{"formula": "LaCo₂Zn", "sg": "R3̄m", "xc": "r2SCAN", "optical absorption per unit volume of a small spherical particle in water between 400 and 700 nm [μm²/μm³]": 18, "optical absorption per unit volume of a small spherical particle in water between 700 and 1350 nm [μm²/μm³]": 4.1}
{"formula": "Bi₂PdO₄", "sg": "P4/ncc", "case": "p-type carriers", "xc": "HSE06 with spin–orbit coupling", "thermopower S with 1e+18 carriers/cm³ at 600 K [μV K⁻¹]": 727, "thermopower S with 1e+19 carriers/cm³ at 600 K [μV K⁻¹]": 528, "thermopower S with 1e+20 carriers/cm³ at 600 K [μV K⁻¹]": 328, "thermopower S with 1e+21 carriers/cm³ at 600 K [μV K⁻¹]": 116}